First-principles data

Ti8Ir2AgAu [I4/mmm] | MACE-MPA-0 (machine-learned potential) | cell volume V: 390.0 Å³ | number of atoms in the cell: 24 | volume per atom: 16.25 Å³
RhGeTe4 [C2/m] | r2SCAN+rVV10 | cell volume (12 atoms): 306.5 Å³ | volume per atom: 25.54 Å³